{"compound": "orthorhombic Ti2Ta2Zn", "space_group": "Fmmm, #69", "method": "DFT (r2SCAN)", "reflectance (450 nm) [%]": 49, "reflectance (550 nm) [%]": 49, "reflectance (633 nm) [%]": 51, "reflectance (650 nm) [%]": 53}
{"compound": "orthorhombic Mn2Si", "space_group": "Pnma, #62", "method": "DFT (r2SCAN)", "states at the Fermi level [per eV per atom]": 0.44}
{"compound": "rhombohedral CrP2Se6", "space_group": "R3, #146", "system": "at T = 600 K", "method": "r²SCAN+rVV10", "frequency below which heat is carried in 100 nm grains (50%) [cm-1]": 40, "frequency below which heat is carried in 100 nm grains (90%) [cm-1]": 100}
{"compound": "orthorhombic ordered W0.5Mo0.5C", "space_group": "Pmm2, #25", "method": "the Boltzmann equation for a metal (on r²SCAN's electron-phonon coupling, with PBEsol's spin-orbit correction)", "mean free path of electrons at 300 K in r2SCAN, with any correction for spin-orbit coupling [nm]": 21.4, "phonon-limited resistivity at 300 K [μΩ cm]": 11.64, "resistivity at 300 K of a square wire 8 nm wide in r2SCAN, with any correction for spin-orbit coupling [μΩ cm]": 31.4, "Drude lifetime of the electrons at 300 K in r2SCAN, with any correction for spin-orbit coupling [fs]": 34.4, "ratio of the highest to the lowest resistivity by direction in r2SCAN, with any correction for spin-orbit coupling": 1.16, "phonon-limited resistivity at 300 K along the best direction in r2SCAN, with any correction for spin-orbit coupling [μΩ cm]": 10.95}